| formula | symmetry | system | method | volumetric change [%] |
|---|---|---|---|---|
| tetragonal CuSiY | No. 129 | at 1.5 GPa | r2SCAN | -1.451 |